First-principles data

Task: estimate the HSE06+SOC result for n-type carriers in rhombohedral ScF3 (#167).
Answer: thermopower at 600 K for a doping level of 1e+18 cm⁻³ -818 μV K⁻¹, thermopower at 600 K for a doping level of 1e+19 cm⁻³ -620 μV K⁻¹, thermopower at 600 K for a doping level of 1e+20 cm⁻³ -422 μV K⁻¹ and thermopower at 600 K for a doping level of 1e+21 cm⁻³ -225 μV K⁻¹

Task: estimate the r2SCAN+SOC result for n-type carriers in alpha-CdCrO4.
Answer: thermopower at 600 K for a doping level of 1e+18 cm⁻³ -762 μV K⁻¹, thermopower at 600 K for a doping level of 1e+19 cm⁻³ -564 μV K⁻¹, thermopower at 600 K for a doping level of 1e+20 cm⁻³ -367 μV K⁻¹ and thermopower at 600 K for a doping level of 1e+21 cm⁻³ -185 μV K⁻¹